First-principles data

Rb3AgU2Se6 (C2/m) was studied in r2SCAN+rVV10, where its formation energy per atom equals -1.38 eV atom⁻¹.
Within AM05, RuPdP (F-43m) is found to have a formation energy per atom of -0.54 eV atom⁻¹.
Within r²SCAN, Heusler MnRh2Sn (Fm-3m) is found to have a formation energy per atom of -0.60 eV atom⁻¹.
ScHf3N4 (Cmmm) was studied in r²SCAN, where its formation energy per atom equals -2.01 eV atom⁻¹.
Zr3Pt (Pm-3n) was studied in SCAN+rVV10, where its formation energy per atom equals -0.75 eV atom⁻¹.
C10H8I3N2Sb (P-1) was studied in r2SCAN+rVV10, where its formation energy per atom equals -0.05 eV atom⁻¹.
Within PET-OMat-S (machine-learned potential), Ru2B3 (P63/mmc) is found to have a formation energy per atom of -0.30 eV atom⁻¹.
Within HSE, TiCoGe (Pnma) is found to have a formation energy per atom of -0.46 eV atom⁻¹.
LaScPd2 (P4/mmm) was studied in r2SCAN+SOC, where its formation energy per atom equals -0.81 eV atom⁻¹.
Li2CaPbF8 (I-4) was studied in r²SCAN, where its formation energy per atom equals -3.03 eV atom⁻¹.
Within r²SCAN, CsTa2WTeSe3S2 (P1) is found to have a formation energy per atom of -1.01 eV atom⁻¹.
Pb2Sn2ZnTe5 (P3m1) was studied in r²SCAN, where its formation energy per atom equals -0.39 eV atom⁻¹.
ordered Cs0.2Rb0.8Br (I4/mmm) was studied in PET-OMAD-S (machine-learned potential), where its formation energy per atom equals -1.85 eV atom⁻¹.
Within r²SCAN, Pd2PtCu5 (I4/mmm) is found to have a formation energy per atom of -0.13 eV atom⁻¹.
SrAgAu10 (Pmmm) was studied in r²SCAN, where its formation energy per atom equals -0.22 eV atom⁻¹.
Within r2SCAN+U, LaCrIrO6 (P-31c) is found to have a formation energy per atom of -2.16 eV atom⁻¹.